SnGe$_{7}$ [No. 156] by PBE => unit cell volume (8 atoms) 203.2 Å³
MoRuSi [F-43m] by PET-OMat-S (machine-learned potential) => unit cell volume 195.7 Å³, number of formula units Z 4, volume per atom 16.31 Å³
IrRh$_{2}$H [No. 164] by r2SCAN => unit cell volume (4 atoms) 43.92 Å³
ScGaN$_{2}$ [No. 156] by PBEsol => unit cell volume 51.15 Å³, number of formula units Z 1
cadmium chloride [No. 166] by BEEF-vdW => unit cell volume (hexagonal axes) 247.4 Å³, number of formula units Z 3
hetaerolite (zinc manganite) by r2SCAN+U => unit cell volume 303.2 Å³, number of atoms in the cell 28
rocksalt scandium phosphide by HSE06 => unit cell volume (Z = 4) 149.7 Å³, volume per atom 18.72 Å³
Cd4Se3S [P-43m] by PBEsol => unit cell volume 218.7 Å³, number of formula units Z 1, volume per atom 27.34 Å³
HgCu$_{2}$GeS$_{4}$ [No. 1] by r2SCAN => unit cell volume (Z = 2) 325.1 Å³
Sn$_{3}$Pt$_{3}$LaBa$_{2}$ [No. 155] by PET-MAD-S 1.6 (machine-learned potential) => unit cell volume (hexagonal axes) 758.9 Å³, number of formula units Z 3, volume per atom 28.11 Å³
RuCs$_{4}$O$_{4}$ [No. 12] by MACE-MPA-0 (machine-learned potential) => unit cell volume (18 atoms) 462.1 Å³, volume per atom 25.67 Å³
wurtzite GaSb [P63mc] by PBE => unit cell volume 120.1 Å³, number of formula units Z 2
Ba2Ag2S2Se [C2/m] by r2SCAN => unit cell volume 400.2 Å³, number of atoms in the cell 14, volume per atom 28.58 Å³
NbSiC2 [P63mc] by PBEsol => unit cell volume 97.41 Å³, number of formula units Z 2, volume per atom 12.18 Å³
BiLi$_{2}$SbO$_{6}$ [No. 83] by PET-MAD-S 1.6 (machine-learned potential) => unit cell volume (Z = 1) 119.4 Å³
Cu$_{3}$Te [No. 59] by r2SCAN => unit cell volume (Z = 2) 137.1 Å³
AuNb$_{5}$ [No. 65] by r2SCAN => unit cell volume (Z = 2) 212.9 Å³
In$_{2}$Tl$_{2}$Br$_{5}$Cl [No. 1] by PBEsol => unit cell volume 345.8 Å³, number of atoms in the cell 10
YSc2In2N5 [Cmcm] by PBEsol => unit cell volume 497.3 Å³, number of atoms in the cell 40
Al$_{2}$ScSe$_{3}$Br$_{2}$ [No. 164] by r2SCAN+D4 => unit cell volume 429.1 Å³, number of atoms in the cell 16
CeCsO$_{2}$ [No. 123] by PBE => unit cell volume (4 atoms) 95.32 Å³, volume per atom 23.83 Å³
Ga$_{2}$ScYN$_{4}$ [No. 123] by HSE06 => unit cell volume (8 atoms) 91.70 Å³
OsLaRa$_{2}$O$_{6}$ [No. 225] by r2SCAN (remark: not the ground state) => unit cell volume 652.9 Å³, number of formula units Z 4
orthorhombic germanium telluride by LDA => unit cell volume 204.0 Å³, number of atoms in the cell 8